First-principles data

According to GFN1-xTB (tight binding), HfZr3Se8 (I-42m) has a cell volume of 581.5 Å³ and a number of formula units Z of 2. According to HSE, GaAlSb2 (R3m) has a conventional cell volume (hexagonal axes) of 349.6 Å³ and a number of formula units Z of 3. According to GGA-PBEsol, CdGePAs (R3m) has a cell volume V (hexagonal axes, Z = 3) of 290.4 Å³. According to GGA-PBEsol, EuYRu4Al6 (P6/mmm) has a cell volume of 204.1 Å³ and a number of atoms in the cell of 12. According to r²SCAN, AlSiTe (P-3m1) has a volume of the unit cell of 168.0 Å³, a number of atoms in the cell of 6 and a volume per atom of 28.00 Å³. At the r²SCAN level, SmYSb (I4/mmm) shows a unit cell volume of 352.1 Å³ and a number of atoms in the cell of 12. According to r²SCAN, Mn3Si (Pmmn) has a unit cell volume of 99.68 Å³ and a number of formula units Z of 2. According to HSE, CaSn2 (Fd-3m) has a volume of the conventional unit cell of 693.5 Å³ and a number of formula units Z of 8. At the PET-OMat-S (machine-learned potential) level, TaVCrC2 (R3m) shows a unit cell volume (hexagonal axes, Z = 3) of 162.0 Å³ and a volume per atom of 10.80 Å³. According to PET-OMat-S (machine-learned potential), AgCrSnSe4 (Imma) has a unit-cell volume (Z = 4) of 681.8 Å³. According to r2SCAN+rVV10, RbNbCl6 (F-43m) has a unit cell volume (Z = 4) of 963.2 Å³. At the r2SCAN+D3(BJ)-ATM level, Hf2CuGe (P2_1/m) shows a unit cell volume (8 atoms) of 139.8 Å³. At the MACE-MPA-0 (machine-learned potential) level, FePt2 (Immm) shows a cell volume V (Z = 2) of 87.99 Å³. At the SevenNet-0 (machine-learned potential) level, Y2CoSn8 (P4/mmm) shows a volume of the unit cell (Z = 1) of 269.5 Å³. According to r²SCAN, CaNb2O6 (P2_1/c) has a volume of the unit cell of 447.5 Å³ and a number of atoms in the cell of 36. At the PET-OMat-S (machine-learned potential) level, ordered Sr0.5Ca0.5Mg3 (P4/mmm) shows a conventional cell volume (8 atoms) of 216.4 Å³ and a volume per atom of 27.04 Å³. According to PET-OMat-S+D3(BJ) (machine-learned potential), LuSI (R-3m) has a volume of the conventional unit cell (hexagonal axes, Z = 6) of 521.8 Å³. According to SevenNet-0 (machine-learned potential), CaTiO2Se (Pmm2) (remark: doubtful: it relaxed to a cell whose proportions differ from the given one's by over 8%) has a conventional cell volume (5 atoms) of 84.97 Å³ and a volume per atom of 16.99 Å³. At the HSE06+D3(BJ) level, AlZn3GaSe6 (R3m) shows a unit cell volume (hexagonal axes) of 723.1 Å³, a number of formula units Z of 3 and a volume per atom of 21.91 Å³. At the DFT-LDA level, K2MgBr2I2 (I4/mmm) shows a cell volume (14 atoms) of 453.6 Å³ and a volume per atom of 32.40 Å³. At the r²SCAN level, Co6Ge5Al (Cmmm) shows a conventional cell volume of 286.4 Å³ and a number of formula units Z of 2. According to r2SCAN+D3(BJ), GeP (R-3m) has a volume of the conventional unit cell (hexagonal axes, 12 atoms) of 259.3 Å³ and a volume per atom of 21.61 Å³. According to vdW-DF3-opt1, Ca2ScAuO6 (Fm-3m) has a conventional cell volume of 498.0 Å³ and a number of formula units Z of 4. At the GGA-PBE level, Ni2Cu3 (Immm) shows a unit cell volume of 114.7 Å³ and a number of atoms in the cell of 10.